* Rb3NdTb2S6 (space group C2/m): r2SCAN+rVV10 (remark: 4f levels left out) energy above the convex hull 3 meV/atom, density 4.54 g/cm^3
* Fr2KTmCl6 (space group Fm-3m): r2SCAN+rVV10 (remark: 4f levels left out) energy above the convex hull 0.0 meV/atom, density 4.29 g/cm^3, E_form (SOC) -2.533 eV atom⁻¹